{"formula": "monoclinic Ga2O3", "case": "Cl dopant on an O site next to a C dopant on an O site", "xc": "DFT-r2SCAN", "metastable (+4/+3) defect level above the top of the valence band [eV]": 1.05, "metastable (+3/+2) defect level above the top of the valence band [eV]": 1.29, "metastable (+2/+1) defect level above the top of the valence band [eV]": 0.84, "metastable (+1/0) defect level above the top of the valence band [eV]": 2.66, "metastable (0/-1) defect level above the top of the valence band [eV]": 1.99}
{"formula": "Ba6S5Te", "sg": "C2/m, No. 12", "xc": "DFT-r2SCAN", "lowest q = 0 optical phonon frequency ν_opt (minus sign if imaginary) [cm-1]": 61.86, "direction-averaged optical dielectric constant": 4.575, "static refractive index n(0) averaged over directions": 2.139}